DFT results

Q: What does r²SCAN give for orthorhombic Mg4HgSe2Te3 in Imm2, #44?
A: The theoretical band gap is 1.63 eV.

Q: What does HSE06 give for rhombohedral AuIrTe2 in R-3m, #166?
A: The theoretical band gap is 0.73 eV.